| compound | symmetry | method | conventional cell volume (hexagonal axes, Z = 6) [Å³] |
|---|---|---|---|
| ScBiO3 | R3c | SevenNet-l3i5 (machine-learned potential) | 420.6 |